Calculated properties

compound, symmetry, functional, result
Ca₂FeGaO₅, Ima2, r²SCAN+U, unit cell volume 443.5 Å³; number of formula units Z 4
HgAl₃GaSb₄Te, Pm, HSE06, unit cell volume (Z = 2) 605.8 Å³
ZrTi₂N₃, P3̄m1, PBEsol, unit cell volume 60.86 Å³; number of atoms in the cell 6; volume per atom 10.14 Å³
SrReTeO6, P312, MS-PBEl, unit cell volume (Z = 1) 138.0 Å³
SnGeO₂, P4/nmm, rev-vdW-DF2, unit cell volume 128.3 Å³; number of formula units Z 2
Ba₂CdO₂S, R3m, r²SCAN+rVV10, unit cell volume (hexagonal axes) 411.1 Å³; number of formula units Z 3; volume per atom 22.84 Å³
TiWGa₆, C2/m, PBE, unit cell volume 250.2 Å³; number of atoms in the cell 16
Hg₄Cd₃Se₂Te₅, R3m, PBEsol, "unit cell volume (hexagonal axes, Z = 3) 1371 Å³"
SnSi₂, I4₁/amd, PET-MAD-S 1.6 (machine-learned potential), unit cell volume 295.5 Å³; number of atoms in the cell 12
CsCdAs, C2/m, PBEsol, unit cell volume (12 atoms) 420.4 Å³
TaRu, P4/nmm, r2SCAN, unit cell volume (4 atoms) 63.83 Å³
CuNiFeKrS₄, C2/m, r²SCAN+rVV10, unit cell volume (64 atoms) 1272 Å³